| crystal | space group | system | theory | result |
|---|---|---|---|---|
| InNbO4 | P2/c | +1.5% shear strain between [100] and [010] | HSE06+BSE | lowest direct exciton binding energy 0.551 eV; lowest bright exciton energy 4.535 eV; 589 nm refractive index with excitonic contributions included 2.303 |
| LiNCO | R3m | - | G0W0+BSE | lowest direct exciton binding energy 2.514 eV; lowest bright exciton energy 6.421 eV; 589 nm refractive index with excitonic contributions included 1.605 |
| lithium nitrate | R32 | - | HSE06+BSE | lowest direct exciton binding energy 4.303 eV; lowest bright exciton energy 4.555 eV |
| double perovskite Ba$_2$ScTaO$_6$ | Fm-3m | - | HSE06+BSE | lowest direct exciton binding energy 0.601 eV; 589 nm refractive index with excitonic contributions included 2.200 |